Calculated properties

Formula & Symmetry & Functional & Result \\
\hline
Mn₃Se₂S₂ & P-1, triclinic & DFT (r2SCAN) & unit cell volume 137.9 Å³; number of formula units Z 1; volume per atom 19.70 Å³ \\
NiPtBa & Imma, orthorhombic & r²SCAN+rVV10 & unit cell volume 231.1 Å³; number of formula units Z 4 \\